Calculated properties

PBEsol run on In4PSb3 [P3m1] finished: unit cell volume = 257.7 Å³, number of atoms in the cell = 8
HSE06 run on HfTiNbGe [P4mm] finished: unit cell volume (4 atoms) = 70.87 Å³, volume per atom = 17.72 Å³
r2SCAN run on agricolaite (K4UO2(CO3)3) finished: unit cell volume = 1148 Å³, number of formula units Z = 4, volume per atom = 15.10 Å³
B3LYP run on alpha-KNO3 [Pnma, orthorhombic] finished: unit cell volume = 337.0 Å³, number of atoms in the cell = 20
r2SCAN run on YNi2Ge2 (yttrium nickel germanide) [P4/nmm, tetragonal] finished: unit cell volume (Z = 2) = 157.4 Å³
r2SCAN run on AgInZrF8 [Cc] finished: unit cell volume = 599.7 Å³, number of formula units Z = 4, volume per atom = 13.63 Å³
EAM (force field) run on B11 TiAg [P4/nmm, tetragonal] finished: unit cell volume = 70.80 Å³, number of formula units Z = 2
r2SCAN run on Rb-Sn compound RbSn2 [P6_3/mmc, hexagonal] finished: unit cell volume = 234.2 Å³, number of formula units Z = 2
LDA run on V-Mn-Al compound V2MnAl [P4_2/mmc, tetragonal] finished: unit cell volume = 96.81 Å³, number of formula units Z = 2
PBEsol run on Ti2PdAg [Fm-3m] finished: unit cell volume (16 atoms) = 256.7 Å³
HSE06 run on CuHg2GaS4 (copper mercury gallium sulfide) [I-4, tetragonal] finished: unit cell volume = 354.4 Å³, number of atoms in the cell = 16, volume per atom = 22.15 Å³
PBEsol run on ZnIn2Te4 (zinc indium telluride) [I-4, tetragonal] finished: unit cell volume (Z = 2) = 458.2 Å³